V3CrAl2C2 (P3m1)
functional: PBEsol+DMFT
coefficient of the T-linear term in the electronic heat capacity: 14.760 mJ/(mol K²)

RuCu8 (I4/mmm)
functional: PBEsol+DMFT
coefficient of the T-linear term in the electronic heat capacity: 17.352 mJ/(mol K²)

Co2HfGe2 (I4/mmm)
functional: PBEsol+DMFT
coefficient of the T-linear term in the electronic heat capacity: 9.945 mJ/(mol K²)

RhB2 (Pmmn)
functional: PBEsol+DMFT
coefficient of the T-linear term in the electronic heat capacity: 3.720 mJ/(mol K²)

dinickel silicide (Ni2Si), film, in (100) orientation,, about 8 Å thick, with Co for the outermost Ni
functional: PBEsol+DMFT
coefficient of the T-linear term in the electronic heat capacity: 6.018 mJ/(mol K²)

Nb3SnO8 (P2)
functional: PBEsol+DMFT
coefficient of the T-linear term in the electronic heat capacity: 37.46 mJ/(mol K²)

Fe3Al5 (P4/mmm), (110) surface, 6.2 Å film
functional: PBEsol+DMFT
coefficient of the T-linear term in the electronic heat capacity: 75.312 mJ/(mol K²)

NbVSe5 (C2)
functional: PBEsol+DMFT
coefficient of the T-linear term in the electronic heat capacity: 9.688 mJ/(mol K²)

VCrB2 (Amm2), at 10 GPa
functional: PBEsol+DMFT
coefficient of the T-linear term in the electronic heat capacity: 6.512 mJ/(mol K²)

TiIr2Ga (I4/mmm), -2% uniaxial strain along [001]
functional: PBEsol+DMFT
coefficient of the T-linear term in the electronic heat capacity: 2.424 mJ/(mol K²)

ruthenium diselenide (RuSe2) (P4_2/mnm)
functional: PBEsol+DMFT
coefficient of the T-linear term in the electronic heat capacity: 3.420 mJ/(mol K²)

TiAuAl (P-6m2)
functional: PBEsol+DMFT
coefficient of the T-linear term in the electronic heat capacity: 7.974 mJ/(mol K²)

VTa8 (I4/mmm)
functional: PBEsol+DMFT
coefficient of the T-linear term in the electronic heat capacity: 29.844 mJ/(mol K²)

CrW3C2N2 (P3m1)
functional: PBEsol+DMFT
coefficient of the T-linear term in the electronic heat capacity: 7.128 mJ/(mol K²)

Co2NiGe2 (R3m)
functional: PBEsol+DMFT
coefficient of the T-linear term in the electronic heat capacity: 7.705 mJ/(mol K²)

V2S (P4/nmm), sheet, 2 layers
functional: PBEsol+DMFT
coefficient of the T-linear term in the electronic heat capacity: 7.305 mJ/(mol K²)

VFe3 (Pm-3m)
functional: PBEsol+DMFT
coefficient of the T-linear term in the electronic heat capacity: 32.636 mJ/(mol K²)

cubic perovskite BaMoO3 (Pm-3m)
functional: PBEsol+DMFT
coefficient of the T-linear term in the electronic heat capacity: 8.360 mJ/(mol K²)

CoAl3 (P6_3/mmc), +0.75% uniaxial strain along [0001]
functional: PBEsol+DMFT
coefficient of the T-linear term in the electronic heat capacity: 1.924 mJ/(mol K²)

NbW2Mo3Co7 (R3m)
functional: PBEsol+DMFT
coefficient of the T-linear term in the electronic heat capacity: 54.98 mJ/(mol K²)

RbMoSeO6 (P312), +2% uniaxial strain along [11-20]
functional: PBEsol+DMFT
coefficient of the T-linear term in the electronic heat capacity: 5.274 mJ/(mol K²)

B2 TiAu (Pm-3m), at 7.5 GPa
functional: PBEsol+DMFT
coefficient of the T-linear term in the electronic heat capacity: 12.460 mJ/(mol K²)

RbRuO3 (R-3m)
functional: PBEsol+DMFT
coefficient of the T-linear term in the electronic heat capacity: 7.565 mJ/(mol K²)

TaW6Mo (P4/mmm)
functional: PBEsol+DMFT
coefficient of the T-linear term in the electronic heat capacity: 7.664 mJ/(mol K²)